DFT results

Cs₂F₅In [P4/mmm, tetragonal], (001)-plane biaxial strain: +1.5% / r²SCAN / energy relative to the unstrained cell 0.364 meV/atom / mean in-plane stress, positive in tension 0.493 GPa